Simulation summary

crystal; space group; system; functional; result
Ca2NCl; R-3m; electrons; r2SCAN + SOC; "Seebeck coefficient at 300 K and a carrier concentration of 1e+18 cm⁻³ -538 μV/K; Seebeck coefficient at 300 K and a carrier concentration of 1e+19 cm⁻³ -342 μV/K; Seebeck coefficient at 300 K and a carrier concentration of 1e+20 cm⁻³ -158 μV/K; Seebeck coefficient at 300 K and a carrier concentration of 1e+21 cm⁻³ -43 μV/K"
LaRuSn3 intermetallic; I4mm; recoil-free γ-ray resonance absorption by tin-119; r2SCAN meta-GGA; average Mössbauer isomer shift (IS) referenced to CaSnO3 or SnO2 2.02 mm/s